DFT results

Crystal	Space group	Theory	Remark	Result
Sr2FrIO6	R3	r2SCAN	-	conventional cell volume (hexagonal axes) 547.5 Å³; number of formula units Z 3; volume per atom 18.25 Å³
Ti6BSi2	P-62m	PBE	-	conventional cell volume 132.3 Å³; number of formula units Z 1; volume per atom 14.70 Å³
Mg3HgTe3Se	R3m	MS0	-	conventional cell volume (hexagonal axes) 772.8 Å³; number of formula units Z 3; volume per atom 32.20 Å³
AlBaGe	P-6m2	r2SCAN	-	conventional cell volume 85.41 Å³; number of formula units Z 1; volume per atom 28.47 Å³
TaYBa2O6	C2/m	WC	-	conventional cell volume 298.2 Å³; number of atoms in the cell 20
C12H4I4Se2S4	P-1	LDA	-	conventional cell volume (Z = 1) 411.7 Å³; volume per atom 15.83 Å³
Cu3NbSe3S	R3m	r2SCAN	-	conventional cell volume (hexagonal axes, Z = 3) 531.8 Å³
Ni2Pd	C2/c	EAM (force field)	-	conventional cell volume 148.9 Å³; number of atoms in the cell 12
Mo3Fe2O8	P6_3mc	PBE	-	conventional cell volume (26 atoms) 291.2 Å³
RuBiO4	P2_1/c	r2SCAN	-	conventional cell volume (Z = 4) 302.6 Å³
CuCo3N	Pm-3m	PET-OMat-S (machine-learned potential)	-	conventional cell volume (5 atoms) 51.68 Å³; volume per atom 10.34 Å³
TiVSi2	R-3m	PBE	-	conventional cell volume (hexagonal axes) 186.7 Å³; number of formula units Z 3
W2ZrS2Se4	C2	r2SCAN+rVV10	-	conventional cell volume (Z = 2) 382.0 Å³
PdIrSi2	Pmc2_1	PET-OMat-S (machine-learned potential)	-	conventional cell volume (8 atoms) 118.1 Å³; volume per atom 14.76 Å³
GaSc3YN5	R3m	PBE	-	conventional cell volume (hexagonal axes, Z = 3) 353.1 Å³
α-NiS	-	r2SCANh	-	conventional cell volume (Z = 2) 57.60 Å³; volume per atom 14.40 Å³
Pd2CaAs2	P4/mmm	r2SCAN	-	conventional cell volume 95.95 Å³; number of formula units Z 1
TcGe2	C2/m	r2SCAN	-	conventional cell volume 191.6 Å³; number of atoms in the cell 12; volume per atom 15.97 Å³
Al2Mn	P4/mmm	rev-vdW-DF2	doubtful: the cell isn't fully relaxed	conventional cell volume 46.65 Å³; number of formula units Z 1
RuHf2Ta2	I4/mmm	MACE-MPA-0 (machine-learned potential)	-	conventional cell volume 187.9 Å³; number of atoms in the cell 10
ordered Sb2Se0.5S0.5Te2	Pm	r2SCAN+D3(BJ)	-	conventional cell volume 307.5 Å³; number of atoms in the cell 10
Mg2HgTe3	Cc	HSE06+D3	-	conventional cell volume 779.0 Å³; number of atoms in the cell 24
hexagonal close-packed Ag	-	PBEsol	-	conventional cell volume (2 atoms) 33.40 Å³
SnTiS2Se2	P-3m1	rev-vdW-DF2	-	conventional cell volume (6 atoms) 134.5 Å³